{"formula": "monoclinic WO3", "sg": "P21/c", "case": "V on W's site", "xc": "r2SCAN, against HSE06's band edges", "position of the defect's donor level below E_CBM [eV]": 1.63, "defect acceptor level above the valence band edge [eV]": 1.27, "trap depth of the deepest defect level, relative to the nearest band edge [eV]": 1.27}
{"formula": "GaAsSe", "sg": "No. 156", "case": "H_i", "xc": "r2SCAN+rVV10, against HSE06's band edges", "position of the defect's donor level below E_CBM [eV]": 0.82, "defect acceptor level above the valence band edge [eV]": 0.19, "trap depth of the deepest defect level, relative to the nearest band edge [eV]": 0.19, "formation energy of H_i⁺ at the VBM [eV]": 1.48}
{"formula": "Li2PdBr4", "sg": "No. 64", "case": "Se_Br", "xc": "r2SCAN+rVV10, against HSE06's band edges", "position of the defect's donor level below E_CBM [eV]": 1.80, "dopant acceptor ionization energy EA − EV [eV]": 1.53, "trap depth of the deepest defect level, relative to the nearest band edge [eV]": 0.74}
{"formula": "MgZn3S4", "sg": "No. 215", "case": "Tl_Mg", "xc": "r2SCAN, against HSE06's band edges", "position of the defect's donor level below E_CBM [eV]": 1.24, "defect acceptor level above the valence band edge [eV]": 2.82, "trap depth of the deepest defect level, relative to the nearest band edge [eV]": 1.24}
{"formula": "Ag2HgGeTe2Se2", "sg": "No. 5", "case": "Na_i", "xc": "a hydrogen-like model (on r2SCAN+rVV10's band mass)", "remark": "a hydrogen-like estimate", "position of the defect's donor level below E_CBM [eV]": 0.01, "trap depth of the deepest defect level, relative to the nearest band edge [eV]": 0.01}
{"formula": "Ti7Sn3O20", "sg": "No. 65", "case": "Sb_Sn", "xc": "r2SCAN, against HSE06's band edges", "position of the defect's donor level below E_CBM [eV]": 0.27, "defect acceptor level above the valence band edge [eV]": 3.03, "trap depth of the deepest defect level, relative to the nearest band edge [eV]": 0.27}
{"formula": "Ba2Si5N8", "sg": "No. 31", "case": "S_i", "xc": "r2SCAN, against HSE06's band edges", "position of the defect's donor level below E_CBM [eV]": 2.81, "defect acceptor level above the valence band edge [eV]": 2.86, "trap depth of the deepest defect level, relative to the nearest band edge [eV]": 1.32}
{"formula": "zincblende CdSe", "case": "Li_i", "xc": "a hydrogen-like model (on r2SCAN's band mass)", "remark": "a hydrogen-like estimate", "position of the defect's donor level below E_CBM [eV]": 0.01, "trap depth of the deepest defect level, relative to the nearest band edge [eV]": 0.01}
{"formula": "BeGeP2", "sg": "I-42d", "case": "interstitial H", "xc": "r2SCAN, against HSE06's band edges", "position of the defect's donor level below E_CBM [eV]": 0.34, "defect acceptor level above the valence band edge [eV]": 1.28, "trap depth of the deepest defect level, relative to the nearest band edge [eV]": 0.34, "formation energy of H_i⁺ at the VBM [eV]": 1.10}
{"formula": "ScAl3N4", "sg": "No. 8", "case": "Hg_Al", "xc": "r2SCAN, against HSE06's band edges", "position of the defect's donor level below E_CBM [eV]": 4.30, "defect acceptor level above the valence band edge [eV]": 1.38, "trap depth of the deepest defect level, relative to the nearest band edge [eV]": 1.38, "defect-related photoluminescence (PL) peak energy [eV]": 3.21, "classical carrier capture barrier ΔEb [eV]": 5.84}
{"formula": "wurtzite BeTe", "case": "H_i", "xc": "r2SCAN, against HSE06's band edges", "position of the defect's donor level below E_CBM [eV]": 2.22, "defect acceptor level above the valence band edge [eV]": 0.69, "trap depth of the deepest defect level, relative to the nearest band edge [eV]": 0.69, "formation energy of H_i⁺ at the VBM [eV]": 1.69}
{"formula": "Ba3Mo2O9", "sg": "No. 167", "case": "Cu_i", "xc": "r2SCAN, against HSE06's band edges", "position of the defect's donor level below E_CBM [eV]": 0.55, "defect acceptor level above the valence band edge [eV]": 3.66, "trap depth of the deepest defect level, relative to the nearest band edge [eV]": 1.34}
{"formula": "orthorhombic BaTiO3", "case": "F_i", "xc": "r2SCAN, against HSE06's band edges", "position of the defect's donor level below E_CBM [eV]": 1.23, "defect acceptor level above the valence band edge [eV]": 2.52, "trap depth of the deepest defect level, relative to the nearest band edge [eV]": 1.23}
{"formula": "Ba3PtZrSe2S4", "sg": "No. 9", "case": "K_Ba", "xc": "r2SCAN, against HSE06's band edges", "position of the defect's donor level below E_CBM [eV]": 1.94, "defect acceptor level above the valence band edge [eV]": 0.42, "trap depth of the deepest defect level, relative to the nearest band edge [eV]": 0.42, "acceptor PL peak energy [eV]": 1.53, "classical carrier capture barrier ΔEb [eV]": 1.34}
{"formula": "K3DyAs2S8", "sg": "No. 15", "case": "Cd_i", "xc": "r2SCAN+rVV10, against HSE06's band edges", "remark": "4f levels left out", "position of the defect's donor level below E_CBM [eV]": 1.54, "defect acceptor level above the valence band edge [eV]": 2.07, "trap depth of the deepest defect level, relative to the nearest band edge [eV]": 1.23}
{"formula": "wurtzite AlN", "sg": "No. 186", "case": "H_i", "xc": "r2SCAN, against HSE06's band edges", "position of the defect's donor level below E_CBM [eV]": 2.40, "trap depth of the deepest defect level, relative to the nearest band edge [eV]": 2.40, "defect acceptor level above the valence band edge [eV]": 3.20, "formation energy of H_i⁺ at the VBM [eV]": -0.18}
{"formula": "InGa3N4", "sg": "No. 8", "case": "Cr_Ga", "xc": "r2SCAN, against HSE06's band edges", "position of the defect's donor level below E_CBM [eV]": 0.18, "trap depth of the deepest defect level, relative to the nearest band edge [eV]": 0.25}
{"formula": "clinoenstatite (MgSiO3)", "case": "Ni_i", "xc": "r2SCAN, against HSE06's band edges", "position of the defect's donor level below E_CBM [eV]": 2.11, "trap depth of the deepest defect level, relative to the nearest band edge [eV]": 3.16}